Simulation summary

Crystal; Space group; Method; Result
RbPTeSe3; C2/m; r2SCAN+rVV10; "free-carrier plasma energy without interband screening 2.52 eV; lowest unscreened intraband plasma energy over electric-field directions 0.60 eV; lowest-energy plasmon 14.67 eV; solar absorptivity of the opaque material 68 %; visible light transmittance of a 10 nm film 65 %; width of the hyperbolic region 1.13 eV"
Sr3Au3Ge2; Cmcm; r2SCAN; "free-carrier plasma energy without interband screening 2.24 eV; lowest unscreened intraband plasma energy over electric-field directions 0.75 eV; lowest-energy plasmon 9.71 eV; plasmonic quality factor −ε_1/ε_2 at 633 nm 0.11; solar absorptivity of the opaque material 47 %; visible light transmittance of a 10 nm film 33 %"
Ni2B; I4/mcm; r2SCAN; "free-carrier plasma energy without interband screening 5.07 eV; lowest unscreened intraband plasma energy over electric-field directions 4.70 eV; lowest-energy plasmon 9.81 eV; solar absorptivity of the opaque material 41 %; visible light transmittance of a 10 nm film 20 %; width of the hyperbolic region 0.00 eV"
Ni5Al3; Pbam; r2SCAN; "free-carrier plasma energy without interband screening 3.26 eV; lowest unscreened intraband plasma energy over electric-field directions 2.93 eV; lowest-energy plasmon 18.91 eV; plasmonic quality factor −ε_1/ε_2 at 633 nm 0.36; solar absorptivity of the opaque material 38 %; visible light transmittance of a 10 nm film 29 %"
La4SiAsSe2; P2/m; r2SCAN+rVV10; "free-carrier plasma energy without interband screening 3.25 eV; lowest-energy plasmon 0.89 eV; above-plasmon transparency window width 0.00 eV; solar absorptivity of the opaque material 67 %; visible light transmittance of a 10 nm film 55 %; width of the hyperbolic region 0.00 eV"
Y4Ni11In20; C2/m; r2SCAN; "free-carrier plasma energy without interband screening 3.37 eV; lowest unscreened intraband plasma energy over electric-field directions 1.88 eV; lowest-energy plasmon 12.64 eV; solar absorptivity of the opaque material 41 %; visible light transmittance of a 10 nm film 23 %; width of the hyperbolic region 0.00 eV"
Ru5Al6; Immm; r2SCAN; "free-carrier plasma energy without interband screening 4.28 eV; lowest unscreened intraband plasma energy over electric-field directions 3.66 eV; lowest-energy plasmon 21.64 eV; plasmonic quality factor −ε_1/ε_2 at 633 nm 0.21; solar absorptivity of the opaque material 41 %; visible light transmittance of a 10 nm film 29 %"
AgTi3S6; R-3; r2SCAN; "free-carrier plasma energy without interband screening 2.27 eV; lowest unscreened intraband plasma energy over electric-field directions 1.22 eV; lowest-energy plasmon 0.69 eV; above-plasmon transparency window width 0.00 eV; solar absorptivity of the opaque material 65 %; visible light transmittance of a 10 nm film 45 %"
ZnInGa2; P2_1/m; r2SCAN; "free-carrier plasma energy without interband screening 8.57 eV; lowest unscreened intraband plasma energy over electric-field directions 8.27 eV; lowest-energy plasmon 12.58 eV; plasmonic quality factor −ε_1/ε_2 at 633 nm 1.5; solar absorptivity of the opaque material 14 %; visible light transmittance of a 10 nm film 10 %"
Sc4Mg3In2; P-3m1; r2SCAN; "free-carrier plasma energy without interband screening 2.27 eV; lowest-energy plasmon 12.32 eV; plasmonic quality factor −ε_1/ε_2 at 633 nm 0.34; solar absorptivity of the opaque material 42 %; visible light transmittance of a 10 nm film 33 %; width of the hyperbolic region 0.00 eV"
Sr2Rh3; Cmce; r2SCAN; "free-carrier plasma energy without interband screening 3.09 eV; lowest unscreened intraband plasma energy over electric-field directions 1.27 eV; lowest-energy plasmon 8.68 eV; solar absorptivity of the opaque material 42 %; visible light transmittance of a 10 nm film 28 %; width of the hyperbolic region 0.00 eV"
Zr2CoRu; Fm-3m; r2SCAN; "free-carrier plasma energy without interband screening 4.26 eV; lowest-energy plasmon 13.45 eV; solar absorptivity of the opaque material 47 %; visible light transmittance of a 10 nm film 22 %; absorptive part ε_2 of the interband dielectric function averaged from 800 to 2500 nm 23"
TaRh6Ga5; Cmmm; r2SCAN; "free-carrier plasma energy without interband screening 4.11 eV; lowest unscreened intraband plasma energy over electric-field directions 2.25 eV; lowest-energy plasmon 18.85 eV; solar absorptivity of the opaque material 47 %; visible light transmittance of a 10 nm film 23 %; width of the hyperbolic region 0.22 eV"
La2ZnP4; P-4m2; r2SCAN; "free-carrier plasma energy without interband screening 4.69 eV; lowest unscreened intraband plasma energy over electric-field directions 0.57 eV; lowest-energy plasmon 15.05 eV; solar absorptivity of the opaque material 51 %; visible light transmittance of a 10 nm film 50 %; width of the hyperbolic region 1.28 eV"
Ti3Pd2Si3; Cmcm; r2SCAN; "free-carrier plasma energy without interband screening 2.74 eV; lowest unscreened intraband plasma energy over electric-field directions 2.40 eV; lowest-energy plasmon 18.35 eV; solar absorptivity of the opaque material 46 %; visible light transmittance of a 10 nm film 25 %; width of the hyperbolic region 0.00 eV"
ZrSnSb; P4/nmm; r2SCAN; "free-carrier plasma energy without interband screening 4.38 eV; lowest unscreened intraband plasma energy over electric-field directions 2.15 eV; lowest-energy plasmon 16.14 eV; solar absorptivity of the opaque material 50 %; visible light transmittance of a 10 nm film 23 %; width of the hyperbolic region 0.00 eV"
Mg2IrGa6; P-3m1; r2SCAN; "free-carrier plasma energy without interband screening 4.91 eV; lowest unscreened intraband plasma energy over electric-field directions 4.26 eV; lowest-energy plasmon 14.90 eV; plasmonic quality factor −ε_1/ε_2 at 633 nm 0.28; solar absorptivity of the opaque material 35 %; visible light transmittance of a 10 nm film 18 %"
HfRhPdCu; F-43m; r2SCAN; "free-carrier plasma energy without interband screening 4.28 eV; lowest-energy plasmon 12.85 eV; plasmonic quality factor −ε_1/ε_2 at 633 nm 0.10; solar absorptivity of the opaque material 43 %; visible light transmittance of a 10 nm film 28 %; absorptive part ε_2 of the interband dielectric function averaged from 800 to 2500 nm 32"
Mg3Au4Zn4; Immm; r2SCAN; "free-carrier plasma energy without interband screening 6.42 eV; lowest unscreened intraband plasma energy over electric-field directions 5.93 eV; lowest-energy plasmon 9.33 eV; plasmonic quality factor −ε_1/ε_2 at 633 nm 1.5; solar absorptivity of the opaque material 18 %; visible light transmittance of a 10 nm film 23 %"
ScMnFe4; F-43m; r2SCAN; "free-carrier plasma energy without interband screening 3.51 eV; lowest-energy plasmon 9.19 eV; plasmonic quality factor −ε_1/ε_2 at 633 nm 0.10; solar absorptivity of the opaque material 41 %; visible light transmittance of a 10 nm film 23 %; absorptive part ε_2 of the interband dielectric function averaged from 800 to 2500 nm 39"
Ru2WGa; Fm-3m; r2SCAN; "free-carrier plasma energy without interband screening 3.81 eV; lowest-energy plasmon 15.90 eV; solar absorptivity of the opaque material 48 %; visible light transmittance of a 10 nm film 14 %; absorptive part ε_2 of the interband dielectric function averaged from 800 to 2500 nm 19"
TiCoPt2; I4/mmm; r2SCAN; "free-carrier plasma energy without interband screening 4.59 eV; lowest unscreened intraband plasma energy over electric-field directions 4.06 eV; lowest-energy plasmon 21.24 eV; onset of interband transitions 0.37 eV; solar absorptivity of the opaque material 42 %; visible light transmittance of a 10 nm film 11 %"
NiInGe; F-43m; r2SCAN; "free-carrier plasma energy without interband screening 6.74 eV; lowest-energy plasmon 14.22 eV; solar absorptivity of the opaque material 37 %; visible light transmittance of a 10 nm film 14 %; absorptive part ε_2 of the interband dielectric function averaged from 800 to 2500 nm 17"
Ba2Pd4InAs3; P-4m2; r2SCAN; "free-carrier plasma energy without interband screening 3.80 eV; lowest unscreened intraband plasma energy over electric-field directions 2.39 eV; lowest-energy plasmon 12.30 eV; plasmonic quality factor −ε_1/ε_2 at 633 nm 0.58; solar absorptivity of the opaque material 44 %; visible light transmittance of a 10 nm film 51 %"